First-principles data

At the strained cells' stresses (r2SCAN) level, HgBeTe2 (I-42d) shows a longitudinal (P-wave) modulus fed into AMSET of 82 GPa. According to r2SCAN meta-GGA, trigonal PdSrTeO$_{6}$ (No. 149) has a slope of ω(P) for the highest-energy phonon of 5.2 cm-1/GPa, a −d ln ω$_{max}$/d ln V of 0.76, a lowest Grüneisen parameter among modes from 50 cm-1 upward of -0.04 and a volumetric elastic modulus of 98 GPa. At the r2SCAN with spin–orbit coupling level, negative charge carriers (e⁻) in hexagonal BiCuBa (No. 194) (remark: The undoped crystal's own electrons and holes change the coefficient by 10 μV/K or more up to 10²⁰ per cm³ at 300 K, up to 10²¹ at 600 K and up to 10²¹ at 900 K, and the second set's often at heavier doping and lower temperature too. Those values hang on the overlap, and on giving electrons and holes the same relaxation time. r2SCAN can close a real gap) shows a Seebeck coefficient α for a doping density of 1e+18/cm³ at room temperature of -21 μV K⁻¹, a Seebeck coefficient α for a doping density of 1e+19/cm³ at room temperature of -23 μV K⁻¹, a Seebeck coefficient α for a doping density of 1e+20/cm³ at room temperature of -36 μV K⁻¹ and a Seebeck coefficient α for a doping density of 1e+21/cm³ at room temperature of -53 μV K⁻¹. According to DFT (PBEsol), monoclinic WAlN$_{3}$ (No. 11) has a formation enthalpy of -0.60 eV/atom.